We ran DFT-HSE06 on Ag₂NiAl₄ in R3̄m and found that its heat of formation is -0.1 eV atom⁻¹. We ran DFT-r2SCAN on Sc4O in Pm-3m and found that its main component Vzz of the EFG tensor at O is 0.00 ×10²¹ V/m². When CsAuSiH6 in P1 is calculated with DFT-r2SCAN, the n(Cs 5p) per atom summed over filled states is 6.0, the mean energy of the filled cesium 5p states measured from the valence band edge is -7.17 eV, the n(Au 5d) per atom summed over filled states is 9.7, the mean energy of the filled gold 5d states measured from the valence band edge is -1.14 eV, the n(Si 3p) per atom summed over filled states is 2.4 and the mean energy of the filled silicon 3p states measured from the valence band edge is -3.16 eV. We ran r²SCAN+D3(BJ) on GeSeS in P2/m and found that its mean bond length between the Ge site and its 6 nearest neighbours is 2.478 Å. When C₁₆H₄₈Si₈ in P1̄ is calculated with DFT-HSE06, the theoretical band gap is 4.4 eV. We ran PET-OMAD-S (machine-learned potential) on WTi₄ in C2/m and found that its heat of formation is 0.0 eV atom⁻¹. When Mo substituting for Hf in Hf2ZrTiN4 in R-3m (1 in 8) is calculated with DFT-PBEsol, the density of electronic states g(E) within roughly 0.4 eV on either side of the Fermi level is 0.348 states/eV per atom. We ran DFT-r2SCAN on SmAgSe₂ in P4̄2₁m and found that its r2SCAN-BTE κl ∥ a at 300 K is 1.17 W/mK, its phonon thermal conductivity along b at 300 K from r²SCAN Boltzmann transport calculations is 1.17 W/mK, its κL,c(300 K) from DFT (r2SCAN) + phonon BTE is 1.24 W/mK, its mean free path above which phonons carry half of the heat at 300 K (Boltzmann transport, r²SCAN) is 27.4 nm, its direction-averaged phonon thermal conductivity of the isotopically pure crystal at 300 K from the Boltzmann transport equation with r2SCAN is 1.20 W/mK and its r2SCAN four-phonon scattering fraction for heat-carrying modes at 300 K is 15.8 %. When BaMgBe₄ in P6/mmm (spin-orbit: if heavy) is calculated with r²SCAN with the coupling to phonons, the linear specific heat coefficient γel (r2SCAN, incl. any SOC correction) is 9.04 mJ/(mol K²). When Sr₃Mn₂O₆ in I4/mmm (at 300 K) is calculated with r²SCAN+U, the phonon frequency below which 50% of the heat is carried is 77 cm⁻¹ and the phonon frequency below which 90% of the heat is carried is 297 cm⁻¹. We ran DFT-r2SCAN on La₄NS₃Cl₃ in P6₃mc and found that its me* is 4.60 m_0. We ran DFT-r2SCAN on Ba₂CuTaO₆ in Fm3̄m (remark: without LO-TO splitting) and found that its ω_max(Γ) is 754 cm⁻¹. We ran r²SCAN+rVV10 shifted to the HSE06 gap on GeSbS in Pnna and found that its RI (long-wavelength limit) is 3.03, its optical permittivity ε_opt is 9.18, its refractive index n (λ = 589 nm) is 3.81, its double refraction at long wavelengths is 0.080, its Δn at 589 nm is 0.137 and its optical absorption edge at 1 μm⁻¹ (direct transitions only) is 2.12 eV. When electrons as charge carriers in DyRh₃C in Pm3̄m is calculated with DFT-HSE06, the thermoelectric power at 600 K and a carrier density of 1e+18 cm⁻³ is -11 uV/K, the thermoelectric power at 600 K and a carrier density of 1e+19 cm⁻³ is -11 uV/K, the thermoelectric power at 600 K and a carrier density of 1e+20 cm⁻³ is -12 uV/K and the thermoelectric power at 600 K and a carrier density of 1e+21 cm⁻³ is -16 uV/K. When amorphous SiCN:H (22 at.% Si, 46 at.% C, 14 at.% N and 18 at.% H, 2.382 g/cm3) is calculated with r²SCAN+rVV10 (remark: a learned potential made the glass), the scalar pressure P is -0.4 GPa. We ran r²SCAN+rVV10 on Sr₄Sb₂S in Cmce and found that its energy offset between the first and second valence bands is 0.04 eV. When KCd₄V₃O₁₂ in Cc is calculated with DFT-r2SCAN, the energy offset between the first and second valence bands is 0.00 eV. When a tellurium vacancy in Cu₂HgSiTe₂Se₂ in C2 is calculated with r²SCAN+rVV10 with HSE06 band edges, the ZPL (h⁺ capture at q = -1) is 0.50 eV, the relaxation energy E_rel (hole capture, initial charge -1) is 0.01 eV, the vertical emission energy for radiative hole capture by the -1 state is 0.49 eV and the free-to-bound emission linewidth at 300 K (hole capture in charge state -1) is 0.05 eV. When La₂AgIn₃ in P3m1 (at 3 GPa) is calculated with DFT-HSE06, the theoretical band gap is 0.0 eV. We ran DFT-r2SCAN on LaMg₄Rh₂ in P4₂/mnm and found that its absorption cross section per particle volume (C_abs/V) for a small sphere immersed in water, 400 to 700 nm is 18 μm²/μm³ and its absorption cross section per particle volume (C_abs/V) for a small sphere immersed in water, 700 to 1350 nm is 4.2 μm²/μm³. We ran DFT-r2SCAN on VFeP in Pnma and found that its shortest Fe–P bond length is 2.19 Å and its shortest V–P bond length is 2.45 Å. We ran HISS on Cs₂HgSiSe₄ in I4̄2m and found that its theoretical band gap is 3.2 eV. We ran DFT-HSE06 on Cs₂NaAlBi₂ in Ibam and found that its theoretical band gap is 1.2 eV. When Ba₅P in C2/m is calculated with DFT-r2SCAN, the Fermi-level density of states is 0.71 per eV per atom. We ran r²SCAN+U+rVV10 on Y₂BiNiO₆ in P1 and found that its ρ_calc is 7.12 g/cm^3 and its formation energy with respect to competing phases is 89 meV atom⁻¹. We ran r²SCAN + SOC on electrons as charge carriers in Rb₃AlO₃ in C2/m and found that its thermoelectric power at 600 K and a carrier density of 1e+18 cm⁻³ is -466 uV/K, its thermoelectric power at 600 K and a carrier density of 1e+19 cm⁻³ is -272 uV/K and its thermoelectric power at 600 K and a carrier density of 1e+20 cm⁻³ is -105 uV/K. We ran DFT-r2SCAN on SrAuIn in Pnma and found that its imaginary dielectric function ε2 (interband only) at 0.5 eV is 48, its imaginary dielectric function ε2 (interband only) at 0.75 eV is 48, its imaginary dielectric function ε2 (interband only) at 1 eV is 38, its imaginary dielectric function ε2 (interband only) at 1.25 eV is 29, its imaginary dielectric function ε2 (interband only) at 1.5 eV is 19 and its imaginary dielectric function ε2 (interband only) at 2 eV is 17. When HoAgSe₂ in I4₁md is calculated with DFT-r2SCAN (remark: 4f levels left out), the bandgap pressure coefficient αP is 5.0 meV/GPa, the theoretical V(dE_g/dV) is -0.28 eV and the bulk modulus −V(∂P/∂V) is 54.7 GPa. When Ti₂NbC in C2/m is calculated with DFT-r2SCAN, the ħω_ph at 50% of cumulative ρ(77 K) is 12 meV. We ran DFT-r2SCAN on YPtZn₁₁ in C2/m and found that its absorption cross section per particle volume (C_abs/V) for a small sphere immersed in water, 400 to 700 nm is 14 μm²/μm³ and its absorption cross section per particle volume (C_abs/V) for a small sphere immersed in water, 700 to 1350 nm is 3.8 μm²/μm³. We ran DFT-r2SCAN on ZnBeWMoN4 in R3m and found that its ρ_calc is 8.81 g/cm^3, its formation energy with respect to competing phases is 29 meV atom⁻¹ and its E_coh per atom is 5.42 eV atom⁻¹. When K₂Pu₃O₈(TeO₃)₂ in P1̄ is calculated with r²SCAN+U, the Bader volume averaged over K sites is 20.0 Å^3, the Bader volume averaged over Pu sites is 14.1 Å^3, the Bader volume averaged over Te sites is 21.7 Å^3 and the Bader volume averaged over O sites is 16.2 Å^3.